Computed values

r²SCAN+rVV10 run on RbKS (Pnma) finished: elastic modulus c44 = 11.6 GPa, elastic modulus c55 = 10.9 GPa, elastic modulus c66 = 12.7 GPa
r2SCAN run on Ba2Mg (P4/mmm) finished: elastic modulus c11 = 22.3 GPa, elastic modulus c12 = 4.9 GPa, elastic modulus c13 = 8.9 GPa, elastic modulus c33 = 15.5 GPa, elastic modulus c44 = 10.4 GPa, elastic modulus c66 = 8.5 GPa
r²SCAN+rVV10 run on EuIBr (Pnma) finished: elastic modulus c44 = 22.5 GPa, elastic modulus c55 = 15.7 GPa, elastic modulus c66 = 23.7 GPa
r2SCAN run on La4ZnGaN (Cmcm) finished: elastic modulus c11 = 94.1 GPa, elastic modulus c12 = 41.0 GPa, elastic modulus c13 = 31.9 GPa, elastic modulus c22 = 97.4 GPa, elastic modulus c23 = 41.2 GPa, elastic modulus c33 = 94.1 GPa
r²SCAN+rVV10 run on C6H12N2O6P2Zn2 (P21/c) (remark: elastically unstable) finished: elastic modulus c44 = 24.6 GPa, elastic modulus c55 = 20.0 GPa, elastic modulus c66 = 10.8 GPa, elastic modulus c15 = -1.0 GPa, elastic modulus c25 = -3.2 GPa, elastic modulus c35 = -3.2 GPa
r2SCAN run on Sr2Ag3Sn (Cm) finished: elastic modulus c11 = 64.1 GPa, elastic modulus c12 = 28.3 GPa, elastic modulus c13 = 31.0 GPa, elastic modulus c22 = 98.0 GPa, elastic modulus c23 = 30.5 GPa, elastic modulus c33 = 72.3 GPa
r²SCAN+rVV10 run on C20H22B2N2O14 (P-1) finished: elastic modulus c45 = 0.5 GPa, elastic modulus c46 = 0.2 GPa, elastic modulus c56 = -2.6 GPa
r2SCAN run on CaLa2PdO6 (P21/c) finished: elastic modulus c46 = 5.8 GPa
r²SCAN+U run on 1T-Li2NiO2 finished: elastic modulus c11 = 255 GPa, elastic modulus c12 = 90.8 GPa, elastic modulus c13 = 75.0 GPa, elastic modulus c33 = 188 GPa, elastic modulus c44 = 95.8 GPa, elastic modulus c14 = -14.8 GPa
r2SCAN run on Mg2Ni3Ga2 (R-3m) finished: elastic modulus c11 = 179 GPa, elastic modulus c12 = 71.8 GPa, elastic modulus c13 = 57.8 GPa, elastic modulus c33 = 216 GPa, elastic modulus c44 = 27.4 GPa, elastic modulus c14 = 3.1 GPa
r2SCAN run on Cr2NiIr2 (C2/m) finished: elastic modulus c44 = 179 GPa, elastic modulus c55 = 107 GPa, elastic modulus c66 = 164 GPa, elastic modulus c15 = -28.6 GPa, elastic modulus c25 = -2.8 GPa, elastic modulus c35 = 13.7 GPa
r2SCAN run on Sr2MgZn4Ge3 (P-4m2) finished: elastic modulus c11 = 113 GPa, elastic modulus c12 = 30.1 GPa, elastic modulus c13 = 33.8 GPa, elastic modulus c33 = 114 GPa, elastic modulus c44 = 43.8 GPa, elastic modulus c66 = 39.1 GPa
r2SCAN run on YbTaO4 (P2/c) finished: elastic modulus c46 = -1.4 GPa
r2SCAN run on Ca4Cu2Ag5 (P2/m) finished: elastic modulus c44 = 25.4 GPa, elastic modulus c55 = 16.1 GPa, elastic modulus c66 = 25.0 GPa, elastic modulus c15 = -8.1 GPa, elastic modulus c25 = -1.1 GPa, elastic modulus c35 = -0.4 GPa
r²SCAN+rVV10 run on Ca2SnBi5 (Cmmm) finished: elastic modulus c11 = 57.5 GPa, elastic modulus c12 = 49.5 GPa, elastic modulus c13 = 48.1 GPa, elastic modulus c22 = 53.3 GPa, elastic modulus c23 = 47.7 GPa, elastic modulus c33 = 56.6 GPa
r2SCAN run on Pd6PtBi2 (C2/m) finished: elastic modulus c46 = -2.0 GPa